tetragonal Sr$_{4}$Bi$_{2}$O in I4mm by Boltzmann equation in r2SCAN+rVV10 → r2SCAN+vdW average phonon linewidth-to-frequency ratio at 300 K 24.0 %